DFT results

* zirconium orthogermanate (ZrGeO4) in I4_1md: HSE06 calculated band-gap energy 3.8 eV
* LiNO3·H2O in P1: vdW-DF3-opt2 calculated band-gap energy 3.5 eV